Computed values

## MgYGe (space group I4/mmm), Ge-site Sb (Sb_Ge), site fraction 1/10
r2SCAN+SOC results
density of states within about 0.4 eV of the Fermi energy: 0.301 states/eV per atom

## V₂SnO₆ (space group P-31m), neutral Sn self-interstitial (Snᵢ), 27-atom supercell
r2SCAN results
density of states within about 0.4 eV of the Fermi energy: 0.253 states/eV per atom
spin polarization near the Fermi level: 89.52 %
total spin magnetic moment of the cell: 9.999 μB
largest single-site spin moment (m_max): 1.300 μB

## Nb₁₀SnPb (space group C2/m)
PBEsol results
remark: doubtful: it relaxed to a cell whose proportions differ from the given one's by over 8%
density of states within about 0.4 eV of the Fermi energy: 0.827 states/eV per atom
isotropic shear modulus μ (Hill approximation): 54.79 GPa
Young's modulus (Voigt–Reuss–Hill average): 148.6 GPa
maximum zone-centre vibrational frequency of the computational cell: 244.2 cm-1
formation energy referenced to the Cmmm phases of Nb₅Sn and Nb₅Pb: 0.577 meV atom⁻¹
Poisson's ratio ν_H in the Hill approximation: 0.356

## LaCr₂SiGeC (space group P4mm)
HSE06 results
density of states within about 0.4 eV of the Fermi energy: 0.348 states/eV per atom
spin polarization near the Fermi level: 5.50 %
largest single-site spin moment (m_max): 1.935 μB

## Nb₂CuAl₃ (space group P6₃/mmc), Cu-site Pd (Pd_Cu), 8.33% Pd-doped
r2SCAN+SOC results
density of states within about 0.4 eV of the Fermi energy: 0.321 states/eV per atom

## CaLaPt₄Sn₂ (space group P-6m2), neutral Ca self-interstitial (Caᵢ), 32-atom supercell
r2SCAN+SOC results
density of states within about 0.4 eV of the Fermi energy: 0.418 states/eV per atom

## Pt₅AgSi (space group P4/mmm), neutral H interstitial (Hᵢ), 28-atom supercell
LAK results
density of states within about 0.4 eV of the Fermi energy: 0.628 states/eV per atom

## Zr₂Cr₂CN₃ (space group Imm2), without spin polarization
PBEsol results
density of states within about 0.4 eV of the Fermi energy: 0.566 states/eV per atom
E − E(FM start): 11.14 meV per Cr atom

## Pt₈CuAg (space group P4/m)
HSE06 results
density of states within about 0.4 eV of the Fermi energy: 0.631 states/eV per atom
formation energy referenced to the I4/m phases of Pt₄Cu and Pt₄Ag: 1.583 meV atom⁻¹

## USbSe (space group P4/nmm)
LDA results
density of states within about 0.4 eV of the Fermi energy: 2.021 states/eV per atom
spin polarization near the Fermi level: 82.03 %
largest single-site spin moment (m_max): 2.181 μB
expt.: ordered moment = 1.5 μB (ZrSiS type, for U)

## Ca₄Pt₃Ag (space group R-3m), neutral Ca antisite on the Ag site (Ca_Ag), 32-atom supercell
HSE06 results
density of states within about 0.4 eV of the Fermi energy: 0.278 states/eV per atom

## PdPt₃Si₄ (space group P-1)
PBEsol results
density of states within about 0.4 eV of the Fermi energy: 0.245 states/eV per atom
energy relative to the ordered Pm structure: -2.309 meV atom⁻¹

## Sc₂ZrS₃ (space group P6₃/mmc), neutral Sc self-interstitial (Scᵢ), 36-atom supercell
vdW-DF-cx results
density of states within about 0.4 eV of the Fermi energy: 0.520 states/eV per atom

## C15 ZrMo2 (space group Fd-3m), Nb substituting for Zr, 1 in 8
OFR2 results
density of states within about 0.4 eV of the Fermi energy: 0.617 states/eV per atom

## Ca2HfZrSb4 (space group P2/m), As substituting for Sb (next to 3 Ca, 1 Hf and 2 Zr), 1 in 16
PBEsol results
density of states within about 0.4 eV of the Fermi energy: 0.278 states/eV per atom

## Sc₆BiAs₂Se₃ (space group C2/m)
r2SCAN results
density of states within about 0.4 eV of the Fermi energy: 0.450 states/eV per atom